Q: What does r2SCAN+U+rVV10 give for Br8 Fe2 Tl3 (P1)?
A: The volume is 33.1 Å³/atom.

Task: estimate the r²SCAN result for Al1 Au2 (Pnma).
Answer: volume 16.5 Å³/atom